AgO₆RhTe (space group P-31c, No. 163) by r²SCAN => theoretical SOC-corrected band gap 0.00 eV
Bi₄Zr (space group I-42m, No. 121) by r2SCAN+rVV10 => theoretical SOC-corrected band gap 0.00 eV
AuCu₂Hf (space group Pmmn, No. 59) by r²SCAN => theoretical SOC-corrected band gap 0.00 eV
CNb₂Sb₂ (space group R-3m, No. 166) by HSE => theoretical SOC-corrected band gap 0.00 eV
AuMg₂Pd₄Sb (space group R-3m, No. 166) by r²SCAN => theoretical SOC-corrected band gap 0.00 eV
SrZr₀.₃₇₅Hf₀.₆₂₅O₃ (space group Pnma, No. 62), disordered solid solution by HSE => theoretical SOC-corrected band gap 5.67 eV, theoretical minimum direct band gap 5.72 eV
CuAl₀.₁₂₅Ga₀.₈₇₅S₂ (space group I-42d, No. 122), disordered solid solution by HSE => theoretical SOC-corrected band gap 2.24 eV, theoretical band gap bowing parameter 0.27 eV
Al₄Au₃Ca₂Zn (space group P-4m2, No. 115) by r²SCAN => theoretical SOC-corrected band gap 0.00 eV
Ca₂Pt₄Sb₃Sn (space group P-4m2, No. 115) by r²SCAN => theoretical SOC-corrected band gap 0.00 eV
KBi4S6 (space group Cmcm) by r2SCAN+rVV10 => theoretical SOC-corrected band gap 0.00 eV
Bi1.75As0.25S3 (space group Pnma), random alloy by HSE => theoretical SOC-corrected band gap 1.61 eV, theoretical minimum direct band gap 2.22 eV
Ge₂SnSr₆ (space group Immm, No. 71) by r²SCAN => theoretical SOC-corrected band gap 0.00 eV
Ni3AuAs8 (space group R-3) by r²SCAN => theoretical SOC-corrected band gap 0.00 eV
CaP₂Pt₅ (space group Immm, No. 71) by r²SCAN => theoretical SOC-corrected band gap 0.00 eV
BiS₃Ti (space group Pnma, No. 62) by r2SCAN+rVV10 => theoretical SOC-corrected band gap 0.00 eV
O₂TeU₂ (space group I4/mmm, No. 139) by r²SCAN => theoretical SOC-corrected band gap 0.00 eV